Simulation summary

| compound | space group | method | result |
|---|---|---|---|
| Ir3Rh3Ni | P63/m | r²SCAN | D(EF) 1.28 per eV per atom |
| MgAg5Ga | P4/mmm | r²SCAN | intensity reflection coefficient at 450 nm 72 %; intensity reflection coefficient at 550 nm 84 %; intensity reflection coefficient at 633 nm 87 %; intensity reflection coefficient at 650 nm 86 % |